Calculated properties

* TaNb2As5 (#36): DFT-r2SCAN unit cell volume 681.0 Å³, number of atoms in the cell 32